Computed values

formula, space group, system, theory, result
CePt2In, P6_3/mmc, -, DFT (r2SCAN), formation energy -1.00 eV per atom
CuC2NH2Br, P-1, -, r2SCAN+rVV10 and r2SCAN, strongest infrared line 1442 cm-1; strongest infrared line's intensity 159 km/mol; total infrared intensity 393 km/mol; highest polar longitudinal frequency 3177 cm-1
CaPtAu3, Cmcm, -, DFT (r2SCAN), mean Bader charge (Ca) 1.49 e; mean Bader charge (Pt) -0.44 e; mean Bader charge (Au) -0.35 e
ZrVGe2, Cmmm, -, DFT (r2SCAN), density 7.15 g/cm³; energy above competing phases 34 meV/atom; cohesive energy 5.16 eV/atom; states at Fermi level 0.45 per eV per atom
Mg3HgSe4, P-43m, Al_Mg, DD-RSH-CAM, transition level above valence band (+1/0) 3.01 eV; transition level below conduction band (+1/0) 0.03 eV
MgZnSe2, Pmn2_1, "Pr_Zn, in the growth that favours it most", r2SCAN+rVV10 with HSE06 band edges, formation energy with Fermi level at valence band top (charge +1) -0.37 eV; formation energy with Fermi level at valence band top (charge 0) 2.54 eV; formation energy with Fermi level at valence band top (charge -1) 5.55 eV
ZnSiF6, P-31c, -, DFT (r2SCAN), energy above hull 13 meV/atom; cohesive energy 4.53 eV/atom; density 4.02 g/cm³
Ca3Cu2Al9, Immm, -, DFT (r2SCAN), field gradient Vzz (Cu) -1.02 ×10²¹ V/m²; field gradient's asymmetry (Cu) 0.50; quadrupole coupling size (Cu) 5.42 MHz; highest NQR line (Cu) 2.82 MHz
CaIr4Ga6, I-42m, -, DFT (r2SCAN), nearest neighbours (Ir–Ga) 2.39 Å; nearest neighbours (Ca–Ir) 3.09 Å
Y6BSe3S2, C2/m, -, DFT (r2SCAN), mean Bader charge (Y) 1.74 e; mean Bader charge (B) -2.56 e; mean Bader charge (Se) -1.52 e; mean Bader charge (S) -1.66 e
Ru3Pt2Ag, Cm, -1% biaxial strain in the (001) plane, DFT (PBEsol), volume 14.2 Å³ per atom
SrYAgTeSe2, Cmcm, -, r2SCAN+rVV10, theoretical least direct gap 1.39 eV; theoretical band gap with spin-orbit coupling 1.22 eV